| crystal | space group | method | result |
|---|---|---|---|
| Hf2LiN3 | Cmcm | r²SCAN | unit cell volume 322.6 Å³; number of formula units Z 4 |
| Ge2Ga2Se5 | P-3m1 | rev-vdW-DF2 | volume of the conventional unit cell (Z = 1) 200.2 Å³; volume per atom 22.24 Å³ |
| HgAu2SiS2Se2 | Fmm2 | PBEsol | unit cell volume (Z = 4) 741.6 Å³ |
| FeF2 (ferrous fluoride) | I41/amd | r2SCAN+U | cell volume (Z = 4) 185.9 Å³ |